{"compound": "tetragonal AgGaPdPt", "space_group": "#139", "method": "MACE-MPA-0 (machine-learned potential)", "frequency of the lowest Γ-point optical mode (negative values denote imaginary frequencies) [cm^-1]": 66.53}
{"compound": "VPd", "space_group": "Pmma", "system": "+1.5% uniaxial strain along [100], other dimensions held", "method": "MACE-MPA-0 (machine-learned potential)", "frequency of the lowest Γ-point optical mode (negative values denote imaginary frequencies) [cm^-1]": 64.47}
{"compound": "tetragonal FeNiPd", "space_group": "#107", "method": "DFT (PBEsol)", "frequency of the lowest Γ-point optical mode (negative values denote imaginary frequencies) [cm^-1]": 144.2}
{"compound": "tetragonal AgCaMgSi2", "space_group": "#119", "method": "r2SCAN meta-GGA", "frequency of the lowest Γ-point optical mode (negative values denote imaginary frequencies) [cm^-1]": 113.7}
{"compound": "InGa4As5", "space_group": "Imm2", "method": "PET-OMat-S (machine-learned potential)", "frequency of the lowest Γ-point optical mode (negative values denote imaginary frequencies) [cm^-1]": 48.07, "mean κ_lat (T = 300 K) [W m-1 K-1]": 15.54, "average κL at 300 K (isotopically pure) [W m-1 K-1]": 15.66}
{"compound": "tetragonal At2Cl2Cs2Pb", "space_group": "#139", "method": "r2SCAN meta-GGA", "frequency of the lowest Γ-point optical mode (negative values denote imaginary frequencies) [cm^-1]": 21.68, "orientationally averaged electronic relative permittivity εr,∞": 3.669, "polarization-averaged long-wavelength refractive index": 1.915}
{"compound": "hexagonal diamond Si", "space_group": "P63/mmc", "system": "+1% uniaxial strain along [0001], other dimensions held", "method": "HSE12", "frequency of the lowest Γ-point optical mode (negative values denote imaginary frequencies) [cm^-1]": 116.1}
{"compound": "tetragonal Ag2Ba2H2SeTe", "space_group": "#99", "method": "DFT (PBEsol)", "frequency of the lowest Γ-point optical mode (negative values denote imaginary frequencies) [cm^-1]": 38.42, "orientationally averaged electronic relative permittivity εr,∞": 7.979, "polarization-averaged long-wavelength refractive index": 2.825}